DFT results

Calculations on Ta substituting for V in AgVO3 (C2/c) (1 in 8) with HSE06 hybrid DFT yield a substitution energy of -0.9 eV.
Calculations on RbMgScSe3 (rubidium magnesium scandium selenide) (#11) with r2SCAN+rVV10 yield a formation energy relative to the convex hull of 47 meV per atom, a cohesive energy of the solid of 4.18 eV atom⁻¹ and a mass density of 3.82 g/cc.
With r2SCAN meta-GGA, we obtain for chalcopyrite BCuSe$_{2}$ (I$\bar{4}$2d, No. 122) (uniaxially strained by -3% along [110]) a cell length a of 5.207 angstrom, a lattice parameter c of 9.829 angstrom, a mass density of 5.793 g/cc, an average nearest-neighbor distance of 2.144 angstrom, a shortest Cu–X distance (X in the first shell) of 2.347 angstrom and a distance from Cu to its farthest first-shell neighbor of 2.370 angstrom.
Calculations on the 99Ru Mössbauer spectrum of Br$_{10}$Ce$_{6}$Ru (P$\bar{1}$, No. 2) with r2SCAN meta-GGA yield an isomer shift (IS) at the Ru site relative to Ru metal of 0.58 mm/s.
With r2SCAN meta-GGA, we obtain for CaLaRu$_{2}$Sn$_{2}$ (P4mm, No. 99) an intrinsic resistivity at 300 K of 69 μΩ-cm.
Calculations on GaIr$_{2}$Mg$_{8}$ (C2/m, No. 12) with r2SCAN meta-GGA (remark: metallic, and in good metals electrons carry most of the heat) yield a ratio of bulk modulus to shear modulus of 2.34, a v$_{l}$ of 4.35 km s⁻¹, a S-wave velocity V$_{S}$ of 2.27 km s⁻¹, an average speed of sound of 2.54 km s⁻¹, a Debye temperature θ$_{D}$ of 287 K and a κ$_{min}$ of 0.71 W/(m·K).
With r2SCAN meta-GGA, we obtain for AgAuPdY (F$\bar{4}$3m, No. 216) a small-sphere absorption in water over the 400–700 nm range of 34 μm²/μm³ and a small-sphere absorption in water over the 700–1350 nm range of 2.2 μm²/μm³.
With r2SCAN meta-GGA, we obtain for a GdIn$_{3}$(111) slab (Pm$\bar{3}$m, No. 221) (GdIn$_{3}$-terminated, with GdIn$_{3}$ beneath) an E$_{vac}$ − E$_{F}$ of 4.0 eV.
Calculations on Ac$_{2}$F$_{4}$S (R$\bar{3}$m, No. 166) with HSE06 hybrid DFT yield a calculated smallest direct band-gap energy E$_{g}$,dir of 5.29 eV, a calculated electronic band gap E$_{g}$ with SOC included of 5.19 eV and a calculated direct gap E$_{g}$,dir with spin-orbit coupling included of 5.19 eV.
Calculations on a PbSn$_{2}$(310) slab (C2/m, No. 12) with r2SCAN meta-GGA yield a γ$_{surf}$ of 0.6 J/m^2.
With r2SCAN meta-GGA, we obtain for B$_{4}$MnMo$_{2}$W (Amm2, No. 38) a calculated electronic band gap E$_{g}$ with SOC included of 0.00 eV.
Calculations on La at the Sr position in CaP$_{2}$Sr$_{2}$ (Ibam, No. 72) with r2SCAN+rVV10 with HSE06 band edges (remark: further charges may be stable) yield an unpaired-electron count n$_{unp}$ at a net charge of +1 of 0.00 and an unpaired-electron count n$_{unp}$ at a net charge of 0 of 1.
With r2SCAN+rVV10 with HSE06 band edges, we obtain for Sb on Se's site in GaSe2 (P1) (site 1a at 0.4 0.49 0.43) an unpaired-electron count n$_{unp}$ at a net charge of +1 of 0.00, an unpaired-electron count n$_{unp}$ at a net charge of 0 of 1 and an unpaired-electron count n$_{unp}$ at a net charge of -1 of 0.00.
Calculations on a sheet of Cl$_{2}$Ti (Fmm2, No. 42) (N = 4 layers) with r2SCAN+D3(BJ) yield a cleaving energy of 0.3 J/m^2.
Calculations on rhombohedral IrF$_{3}$ (10$\bar{1}$4) with a cubic ZnSe (110) overlayer with r2SCAN+rVV10 yield a minimum atom–atom distance between film and substrate of 1.91 angstrom and an interface dipole barrier of -2.73 eV.
With r2SCAN+rVV10, we obtain for Sr4Al6O12Se (I-43m) a mass density of 3.24 g/cc, a formation energy ΔE$_{cp}$ relative to the most competing phases of 17 meV per atom and a cohesive energy of the solid of 6.18 eV atom⁻¹.
Calculations on HoNiGe3 (holmium nickel germanide) (#65) with r2SCAN meta-GGA yield a B$_{0}$ of 109 GPa.
With r2SCAN meta-GGA, we obtain for RuTi$_{2}$V$_{2}$ (I4/mmm, No. 139) a titanium electric field gradient (V$_{zz}$) of 0.58 ×10²¹ V/m², an asymmetry parameter of the electric field gradient at Ti of 0.43, a magnitude of e²qQ/h at the Ti site of 3.49 MHz, a highest NQR transition frequency for Ti of 0.734 MHz, a vanadium electric field gradient (V$_{zz}$) of 1.89 ×10²¹ V/m² and an asymmetry parameter of the electric field gradient at V of 0.60.
With r2SCAN+rVV10, we obtain for apatite Ca$_{5}$P$_{3}$O$_{12}$F (10$\bar{1}$1) with an orthorhombic Cu$_{3}$Sn (100) overlayer a minimum atom–atom distance between film and substrate of 1.98 angstrom and an interface dipole barrier of 1.10 eV.
With r2SCAN meta-GGA, we obtain for Ca$_{2}$Cu$_{4}$Ge$_{4}$Y (Immm, No. 71) a Cu–Ge nearest-neighbor distance of 2.49 angstrom, an Y–Ge nearest-neighbor distance of 2.96 angstrom and a Ca–Ge nearest-neighbor distance of 3.00 angstrom.
Calculations on ordered NaCl$_{0.5}$I$_{0.5}$ (I$\bar{4}$2d, No. 122) with PET-OMat-S (machine-learned potential) yield an elastic modulus C$_{44}$ of 4.47 GPa, a maximum zone-centre vibrational frequency of the computational cell of 187.8 1/cm, a Hill-averaged Poisson ratio of 0.408, a longitudinal acoustic velocity (polycrystalline average) of 2.650 km s⁻¹, an isotropic aggregate V$_{S}$ of 1.046 km s⁻¹ and a Debye temperature from elastic wave velocities of 105.6 K.
With DFT (PBEsol), we obtain for BaCaHgF6 (Imm2) a Debye temperature from elastic wave velocities of 230.8 K.
Calculations on AlAsBiGa (Pmn2$_{1}$, No. 31) with r2SCAN+rVV10 yield a mass density of 5.881 g/cc, an average nearest-neighbor distance of 2.524 angstrom, a cell length a of 4.216 angstrom, a lattice parameter b of 7.349 angstrom, a lattice parameter c of 6.936 angstrom and an avg. NN distance at the As site (4 neighbors) of 2.504 angstrom.
With r2SCAN meta-GGA, we obtain for GdO$_{8}$P$_{2}$Yb (I$\bar{4}$m2, No. 119) a Gd 5d orbital occupancy per atom of 1.2, a centroid of the occupied Gd 5d PDOS (E$_{VBM}$ = 0) of -3.36 eV, a Gd 4f orbital occupancy per atom of 7.1, a centroid of the occupied Gd 4f PDOS (E$_{VBM}$ = 0) of -1.84 eV, an Yb 5d orbital occupancy per atom of 1.1 and a centroid of the occupied Yb 5d PDOS (E$_{VBM}$ = 0) of -3.44 eV.
Calculations on Al at the Si position complexed with La at the Zr position in zircon-type O$_{4}$SiZr with HSE06 hybrid DFT (remark: the host may rearrange around Al_Si–La_Zr(+1)) yield a metastable (+/0) donor level above the valence band of 0.69 eV and a metastable (+/0) donor level below the conduction band of 5.76 eV.
With r2SCAN meta-GGA, we obtain for C$_{3}$NSc$_{8}$Se$_{3}$ (R$\bar{3}$m, No. 166) a selenium electric field gradient (V$_{zz}$) of -5.83 ×10²¹ V/m² and an asymmetry parameter of the electric field gradient at Se of 0.50.
With HSE06+D3, we obtain for CO$_{2}$ (P4$_{2}$/mnm, No. 136) (under 2 GPa pressure) (remark: doubtful: two programs disagree under rVV10) a relative volume variation of -14.84 %.
With r2SCAN meta-GGA, we obtain for CuNiS$_{4}$Sb (Imma, No. 74) a net magnetization of 0.0 μB/atom.
With r2SCAN meta-GGA, we obtain for O$_{8}$TaTi$_{2}$Y (C2/m, No. 12) a ratio of bulk modulus to shear modulus of 1.78, a v$_{l}$ of 6.72 km s⁻¹, a S-wave velocity V$_{S}$ of 3.81 km s⁻¹, an average speed of sound of 4.24 km s⁻¹, a Debye temperature θ$_{D}$ of 552 K and a κ$_{min}$ of 1.5 W/(m·K).
Calculations on RhZn$_{5}$ (Immm, No. 71) with r2SCAN meta-GGA yield an unscreened free-electron (Drude) plasma energy of 5.29 eV, a lowest unscreened intraband plasma energy over electric-field directions of 4.12 eV, a ħω of the lowest plasmon of 13.83 eV, an α$_{s}$ (opaque sample) of 44 %, a T$_{lum}$ (film thickness 10 nm) of 24 % and a spectral width of the hyperbolic regime of 0.00 eV.
With r2SCAN meta-GGA, we obtain for CuV2Te2O10 (P-1) an elastic constant C$_{45}$ of 11.9 GPa, an elastic constant C$_{46}$ of 3.4 GPa and an elastic constant C$_{56}$ of 5.8 GPa.
Calculations on CaS$_{2}$ (Cmcm, No. 63) with HSE06 hybrid DFT yield an atomic volume of 25 Å³/atom.